r2SCAN+U run on Ra2NiPtO6 in P-3m1, trigonal finished: theoretical density = 8.84 g/cm^3
r²SCAN run on Hf3CoRu2 in P4/mmm, tetragonal finished: ρλ along the worst axis = 17.8 ×10⁻¹⁶ Ω m², current spin polarisation P = 20 %
CAM-B3LYP run on LuHOSe in P21/m finished: calculated min. direct gap = 6.619 eV
r²SCAN run on CaNiRhGa2 in I-4m2, tetragonal finished: unscreened Drude ħω_p = 4.62 eV, lowest of the three principal unscreened plasma energies = 4.23 eV, lowest plasmon energy = 13.62 eV, plasmonic quality factor −ε_1/ε_2 at 633 nm = 0.33, percentage of solar radiation absorbed by an opaque slab = 39 %, daylight transmittance of a 10 nm film = 29 %
r²SCAN run on La2AlSi in Amm2, orthorhombic finished: relative change in magnetic moment per unit volumetric strain, (dM/M)/(dV/V) = 0.20, bulk modulus (K) = 57.3 GPa
r²SCAN run on SrIrPd2Ga4 in R-3m, rhombohedral finished: ε″ (interband, 3 eV) = 7.6, ε″ (interband, 5 eV) = 7.1
r2SCAN+rVV10 run on LiPb2InBr6 in R3, rhombohedral finished: closest Li–Br contact distance = 2.75 Å, closest Pb–Br contact distance = 2.98 Å, closest In–Br contact distance = 3.12 Å
r2SCAN+SOC run on CsRb2PdF5 in P4/mbm, tetragonal finished: band gap E_g including spin-orbit coupling (r2SCAN) = 2.67 eV
r²SCAN run on Ba2Fe3O7 in R3m, rhombohedral finished: shear modulus = 17 GPa, tensile modulus = 45 GPa
r²SCAN run on SrZrO3 in Pnma finished: first-shell O bond distance (max.) = 2.103 Å
r²SCAN run on In2Ga3P4As in Cm, monoclinic finished: E_f = -0.4 eV per atom
HSE06+SOC run on YAlC in Cmcm, orthorhombic, positive charge carriers (holes) finished: Seebeck coefficient (1e+18 cm⁻³ doping, 600 K) = -15 μV K⁻¹, Seebeck coefficient (1e+19 cm⁻³ doping, 600 K) = -15 μV K⁻¹, Seebeck coefficient (1e+20 cm⁻³ doping, 600 K) = -15 μV K⁻¹, Seebeck coefficient (1e+21 cm⁻³ doping, 600 K) = 2 μV K⁻¹
r²SCAN run on HfPd2Zn in P4/mmm finished: real part ε_1 of the complex permittivity for 633 nm light = -0.06, imaginary part of the dielectric function at 633 nm = 11
r2SCAN+U and HSE06 run on Li5CrCl8 in Cmmm, orthorhombic finished: highest LO frequency of the IR-active modes = 398 cm-1
r²SCAN run on La2Pb5Sn3 in Cmmm finished: E_f = -0.4 eV per atom
SevenNet-0 (machine-learned potential) run on VMoPd8 in P4/m, tetragonal, on the lattice of VMoNi8 finished: elastic stiffness constant C11 = 861.9 GPa, elastic stiffness constant C12 = 711.3 GPa, elastic stiffness constant C13 = 805.6 GPa, elastic stiffness constant C33 = 795.9 GPa, elastic stiffness constant C44 = 240.3 GPa
PBEsol+DMFT run on CrOBrCl3 in P1, triclinic finished: maximum long-time d-shell magnetic moment in the paramagnetic phase = 0.610 μB, largest unscreened (instantaneous) d-shell local moment = 1.881 μB
r2SCAN with HSE06 band edges run on half-Heusler NbRuSb, missing Nb atom, in the growth that favours it most finished: formation energy for E_F in the middle of the band gap = 2.10 eV
HSE06+SOC run on TaRuAs in F-43m, cubic, electron carriers finished: Seebeck coefficient (1e+18 cm⁻³ doping, 900 K) = -640 μV K⁻¹, Seebeck coefficient (1e+19 cm⁻³ doping, 900 K) = -445 μV K⁻¹, Seebeck coefficient (1e+20 cm⁻³ doping, 900 K) = -258 μV K⁻¹, Seebeck coefficient (1e+21 cm⁻³ doping, 900 K) = -128 μV K⁻¹
LDA run on In2GaF5 in I4mm, tetragonal, +2% uniaxial strain along [110] (remark: without LO-TO splitting) finished: ω_max(Γ) = 580 cm-1
r2SCAN+U run on Fe7O4(PO4)4 in P-1, triclinic finished: closest P–O contact distance = 1.50 Å, closest Fe–O contact distance = 1.87 Å
r²SCAN run on CuCrHfS4 in Cm, monoclinic finished: bulk modulus = 66 GPa
r²SCAN run on Sc2Pt4GaSi in Amm2, orthorhombic finished: 3d-projected local density of states at the Fermi level per eV per scandium atom = 0.34, 5d-projected local density of states at the Fermi level per eV per platinum atom = 0.13, 4s-projected local density of states at the Fermi level per eV per gallium atom = 0.029, 4p-projected local density of states at the Fermi level per eV per gallium atom = 0.27, 3p-projected local density of states at the Fermi level per eV per silicon atom = 0.23
r2SCAN+rVV10 run on LaBi3S6 in P21/m, monoclinic, neutral missing S atom, site 2e at 0.58 0.25 0.41, S-rich finished: energy of formation with atoms fixed at their unrelaxed positions = 2.32 eV, change in net magnetic moment = 0.0 μB
MACE-MPA-0+D3(BJ) (machine-learned potential) run on HfZrTi2S8 in P3m1, -2% uniaxial strain along [11-20] (remark: without LO-TO splitting) finished: ω_max(Γ) = 354 cm-1
r2SCAN+SOC run on Y3ScSi6Ge6 in Cm finished: DOS within ~0.4 eV of E_F = 0.328 states/eV per atom
r2SCAN+U run on RbCuCoO2 in P21, monoclinic finished: average volume per atom = 19 Å3/atom
HSE06 run on (0 0 1) SrIrO4 surface in C2/c, monoclinic, terminated by O over O and SrIr, from the bulk band edges finished: E_vac − E_CBM = 5.4 eV
r²SCAN run on V2Os in P-3m1, trigonal, on the lattice of Nb2Os finished: softest optical mode frequency at q = 0 (negative if unstable) = 87.43 cm-1
r²SCAN run on RhPd in R-3m, (0001) surface finished: surface energy σ = 1.4 J/m^2
r²SCAN run on YIn(AsO4)2 in I-4m2, tetragonal finished: average volume per atom = 13 Å3/atom
HSE06 run on BeCd3S4 in I-42m, tetragonal finished: calculated min. direct gap = 2.723 eV